Computed values

Crystal  Symmetry  Functional  Remark  Result
monoclinic B2Be2CaFNaO6  No. 9  r²SCAN  signs depend on the cell's orientation  piezoelectric strain coefficient (d31) 0.9 pC/N; piezoelectric strain coefficient (d32) -0.9 pC/N; piezoelectric strain coefficient (d33) 0.2 pC/N; piezoelectric strain coefficient (d35) 6.8 pC/N
tetragonal Al2GeS  No. 122  r²SCAN  signs depend on the cell's orientation  piezoelectric strain coefficient (d14) 4.4 pC/N; piezoelectric strain coefficient (d36) 2.5 pC/N
SrSn3S4  Pm  r²SCAN+rVV10 and r²SCAN  signs depend on the cell's orientation  piezoelectric strain coefficient (d31) -6.6 pC/N; piezoelectric strain coefficient (d32) 4.2 pC/N; piezoelectric strain coefficient (d33) -4.5 pC/N; piezoelectric strain coefficient (d35) 16.1 pC/N
V5W3O20  P1  r²SCAN+U and HSE06  signs depend on the cell's orientation  piezoelectric strain coefficient (d11) -2.8 pC/N; piezoelectric strain coefficient (d12) 0.6 pC/N; piezoelectric strain coefficient (d13) 1.1 pC/N; piezoelectric strain coefficient (d14) 0.1 pC/N; piezoelectric strain coefficient (d15) -0.1 pC/N; piezoelectric strain coefficient (d16) 0.0 pC/N
SrCa3Cu2O6  Cm  r²SCAN and HSE06  signs depend on the cell's orientation  piezoelectric strain coefficient (d11) -0.7 pC/N; piezoelectric strain coefficient (d12) -0.2 pC/N; piezoelectric strain coefficient (d13) 0.8 pC/N; piezoelectric strain coefficient (d15) -0.1 pC/N; piezoelectric strain coefficient (d24) 0.3 pC/N; piezoelectric strain coefficient (d26) 1.9 pC/N
monoclinic CuGaSe3Zn  No. 8  r²SCAN  signs depend on the cell's orientation  piezoelectric strain coefficient (d11) 0.4 pC/N; piezoelectric strain coefficient (d12) -0.9 pC/N; piezoelectric strain coefficient (d13) 0.3 pC/N; piezoelectric strain coefficient (d15) 0.1 pC/N; piezoelectric strain coefficient (d24) 0.7 pC/N; piezoelectric strain coefficient (d26) -1.9 pC/N
Zr2ON2  P1  r²SCAN  signs depend on the cell's orientation  piezoelectric strain coefficient (d21) -0.3 pC/N; piezoelectric strain coefficient (d22) -0.1 pC/N; piezoelectric strain coefficient (d23) 0.6 pC/N; piezoelectric strain coefficient (d24) -0.1 pC/N; piezoelectric strain coefficient (d25) -0.4 pC/N; piezoelectric strain coefficient (d26) 0.3 pC/N
tetragonal AsOSbSr4  No. 107  r²SCAN+rVV10 and r²SCAN  signs depend on the cell's orientation  piezoelectric strain coefficient (d15) -0.1 pC/N; piezoelectric strain coefficient (d31) -3.1 pC/N; piezoelectric strain coefficient (d33) 11.7 pC/N
half-Heusler GeIrTa  -  r²SCAN  signs depend on the cell's orientation  piezoelectric strain coefficient (d14) 0.1 pC/N